First-principles data

We ran r2SCAN+rVV10 on BiCePd in No. 216 and found that its magnitude of ms(Ce) with SOC is 0.97 μ_B.

When FeP2O6 in C2/c is calculated with HSE06, the high-frequency dielectric constant is 2.65, the refractive index is 1.63, the birefringence Δn is 0.017, the normal-incidence reflectance below the band gap is 0.057 and the electronic polarisability is 9.30 Å³ per formula unit.